Computed values

Formula, Symmetry, Method, DOS at EF [per eV per atom]
Al3C3Mn4Nb2, "C2/c, No. 15", r2SCAN, 0.42
Sr2CaMg3, P4/mmm, r2SCAN, 0.87
AlPdV6, "Pm-3, No. 200", r2SCAN, 1.02
Ce4O10Pa, "I4/mmm, No. 139", r2SCAN, 0.60